DFT results

Ca2MnO6Sb (space group #14) / r2SCAN+U+rVV10 / net magnetic moment 0.00 μB per formula unit
MoO3Sr (space group #12) / r2SCAN+U / net magnetic moment 0.00 μB per formula unit
S4VW (space group #187) / PBE+D3(BJ) (remark: another spin order may be lower) / net magnetic moment 0.76 μB per formula unit
K3AgNiO3 (space group I4mm) / DFT-r2SCAN / net magnetic moment 0.00 μB per formula unit
La2O8SbTa (space group #2) / DFT-HSE06 / net magnetic moment 0.00 μB per formula unit
Gd2Mg9Os4Zn8 (space group #121) / PBE+U (remark: another spin order may be lower) / net magnetic moment 15.00 μB per formula unit
B3CsTe6Zr6 (space group #162) / r2SCAN+rVV10 / net magnetic moment 0.00 μB per formula unit
Ca2Cl2Se (space group #164) / r2SCAN+rVV10 / net magnetic moment 0.00 μB per formula unit
BaFeNO (space group #24) / r2SCAN+rVV10 / net magnetic moment 0.00 μB per formula unit
Cu2S2SiTe2Zn (space group #5) / r2SCAN+rVV10 / net magnetic moment 0.00 μB per formula unit
Al2CoNi3 (space group #8) / DFT-r2SCAN (remark: another spin order may be lower) / net magnetic moment 2.00 μB per formula unit
tetragonal perovskite O3RuSr (space group #140) / DFT-r2SCAN / net magnetic moment 2.0 μB per formula unit
FeMnNi4Pt4 (space group #10) / DFT-PBEsol (remark: not the ground state) / net magnetic moment 8.84 μB per formula unit
Cr3FeS8 (space group #148) / DFT-PBEsol (remark: another spin order may be lower) / net magnetic moment 6.06 μB per formula unit
BCr2 (space group #70) / DFT-PBEsol / net magnetic moment 0.00 μB per formula unit
MoON (space group Pmmn) / DFT-r2SCAN / net magnetic moment 0.00 μB per formula unit